RhCu4Al5 [No. 12], +3% (010) biaxial strain
functional: GGA-PBEsol
density of states within about 0.2 eV of the Fermi energy: 0.291 states/eV per atom
energy relative to the unstrained structure: 19.44 meV/atom
average in-plane normal stress (+ tensile, − compressive): 6.873 GPa

NiRuF6 [P312]
functional: AM05
density of states within about 0.2 eV of the Fermi energy: 0.596 states/eV per atom
spin polarization P close to the Fermi level: -99.62 %
largest local magnetic moment (spin contribution): 1.639 μ_B

Ca2LaSe3 [No. 71]
functional: GGA-PBEsol
density of states within about 0.2 eV of the Fermi energy: 0.333 states/eV per atom

ScRh3B2 [No. 191]
functional: r²SCAN
density of states within about 0.2 eV of the Fermi energy: 0.393 states/eV per atom
free-carrier plasma energy averaged over all directions: 4.580 eV
intraband plasma frequency ω_p (E ∥ ab): 3.117 eV
ω_p ∥ c: 6.596 eV
directionally averaged resistivity–mean free path product: 12.68 10⁻¹⁶ Ω m²
product of resistivity and electron mean free path in the ab plane: 25.32 10⁻¹⁶ Ω m²